Computed values

When Cr on Te's site in TeO2 (C2/c) (in the growth that favours it most) is calculated with r2SCAN+rVV10 with HSE06 band edges, the formation energy with the Fermi level at midgap is 2.24 eV. When Cr on Y's site in YAuS2 (R-3m) (in the growth that favours it most) is calculated with r2SCAN+rVV10 with HSE06 band edges, the formation energy with the Fermi level at midgap is 0.50 eV. When K vacancy in K2AgSb3O9 (Pn-3) (in the growth that favours it most) is calculated with r2SCAN with HSE06 band edges (remark: further charges may be stable), the formation energy with the Fermi level at midgap is 0.55 eV. We ran r2SCAN+rVV10 with HSE06 band edges on the point defect Sr$_{Ag}$ in orthorhombic Ag2 Ba1 Ge1 Se4 (I222, orthorhombic) (Δμ at the growth limit of lowest defect ΔH$_f$) (remark: further charges may be stable) and found that its formation energy with the Fermi level at midgap is 1.60 eV.